Q: What does r2SCAN give for the (101) surface of CuPN2 (I-42d) (ending in half a plane of Cu over N, from the bulk band edges)?
A: The CBM depth below vacuum is 3.58 eV.

Q: What does r2SCAN give for Li₃TlKI₅ (Cm, No. 8)?
A: The ω_max(Γ) of the simulation cell is 312.4 cm^-1 and the energy relative to the composition-weighted average of K₂Li₃I₅ and Tl₂Li₃I₅ in their C2/m forms is 0.167 meV per atom.

Task: estimate the r²SCAN+rVV10 result for CuAgGe₂Te₄ (Fmm2, No. 42).
Answer: 4p orbital population per Ge atom (occupied states) 2.4, 5s orbital population per Te atom (occupied states) 1.8, band center ε_5s − EF of occupied Te states -11.67 eV, 5p orbital population per Te atom (occupied states) 4.3 and band center ε_5p − EF of occupied Te states -3.21 eV

Q: What does MACE-MPA-0 (machine-learned potential) give for a neutral Se self-interstitial (Seᵢ) in BiKSSe (R3m, No. 160) (28-site supercell, all Δμ = 0 relative to the elemental phases)?
A: The formation energy E_f is 1.32 eV.